Calculated properties

DFT-HSE06 predicts that ordered La<sub>2</sub>TiMg<sub>0.5</sub>Zn<sub>0.5</sub>N (#139) has a net magnetic moment of 0.31 μB/atom.
DFT-r2SCAN predicts that VCr (Imma) has a net magnetic moment of 0.00 μB/atom.
DFT-r2SCAN predicts that WRh2Pt6 (P42/mnm) has a net magnetic moment of 0.00 μB/atom.
DFT-r2SCAN predicts that Nb3W (Fm-3m) has a net magnetic moment of 0.00 μB/atom.
DFT-r2SCAN predicts that YMgGe (Pnma) has a net magnetic moment of 0.19 μB/atom.
r²SCAN+U predicts that Mn2VO4 (P1) has a net magnetic moment of 0.50 μB/atom.
vdW-DF-cx gives Nb4Mn4Ru4Al3Ga (P-43m) a net magnetic moment of 0.22 μB/atom.
r²SCAN+rVV10 gives CeAmSe3 (Cmcm) a net magnetic moment of 1.40 μB/atom.
r²SCAN+U+rVV10 gives CaCl<sub>6</sub>TiTl (#15) a net magnetic moment of 0.11 μB/atom.
DFT-r2SCAN predicts that Sc8BiSb5 (I-4) has a net magnetic moment of 0.42 μB/atom.
DFT-r2SCAN predicts that ordered Cs<sub>1.5</sub>Rb<sub>0.5</sub>OsO<sub>4</sub> (#164) has a net magnetic moment of 0.00 μB/atom.
SOGGA gives Fe<sub>3</sub>MnNiPt (#25) (7.5 GPa) (remark: doubtful) a net magnetic moment of 0.93 μB/atom.
r²SCAN+rVV10 gives Cd<sub>2</sub>InNaS<sub>4</sub> (#155) a net magnetic moment of 0.00 μB/atom.
DFT-r2SCAN predicts that MnPt<sub>4</sub> (#65) has a net magnetic moment of 0.99 μB/atom.
DFT-r2SCAN predicts that NORe<sub>3</sub> (#164) has a net magnetic moment of 0.00 μB/atom.
SCAN+rVV10 gives a CoMo<sub>2</sub>Ni(1 0 0) slab (#139) (d<sub>slab</sub> = 7.4 Å) a net magnetic moment of 0.26 μB/atom.
vdW-DF3-opt2 gives tetradymite-type Sb2Te2Se (R-3m) a net magnetic moment of 0.00 μB/atom.
r²SCAN+rVV10 gives ScHf2S6 (P-3m1) a net magnetic moment of 0.00 μB/atom.
DFT-r2SCAN gives TlCoBiCl6 (P312) a net magnetic moment of 0.33 μB/atom.
HISS predicts that Co<sub>3</sub>FePt (#11) (under biaxial strain of -1.5% in the (001) plane) (remark: doubtful: the cells may be in different spin or electronic states, so their differences needn't come from the stated change) has a net magnetic moment of 1.91 μB/atom.
DFT-r2SCAN predicts that GdAl (Pbcm) (remark: the magnetic order is undecided) has a net magnetic moment of 3.83 μB/atom.
DFT-r2SCAN gives ordered NaTa<sub>0.5</sub>Nb<sub>0.5</sub>O<sub>2</sub> (#187) a net magnetic moment of 0.00 μB/atom.
WC gives L12 Fe<sub>3</sub>Ge a net magnetic moment of 1.54 μB/atom. Experimentally, it has a saturation moment per atom of 1.65 μB (cubic L1_2 (ε1), 0 K).
DFT-r2SCAN gives Ba<sub>2</sub>LaO<sub>6</sub>Ru (#148) (uniaxially strained by +1.6% along [1-100], zero transverse strain) a net magnetic moment of 0.30 μB/atom.